DFT results

compound & symmetry & theory & result \\
\hline
orthorhombic F1 O2 Rb5 & Cmcm & r²SCAN & crystal elongation from the Wulff construction 1.046; ECS flatness 1.44; average surface energy γ_avg of the Wulff particle 0.17 J m-2; E_form (5 nm NP) -1.410 eV atom⁻¹ \\
monoclinic C2 Mo2 Ti1 & C2/c & r²SCAN & formation energy -0.4 eV atom⁻¹ \\